{"compound": "Co₂Ni₂Cu₃", "space_group": "Imm2, orthorhombic", "method": "PBEsol+DMFT", "Sommerfeld parameter γ [mJ/(mol K²)]": 114.52}